First-principles data

crystal  space group  method  theoretical least direct gap [eV]
Ca2ZnRhO6  P21/c  HSE06  1.35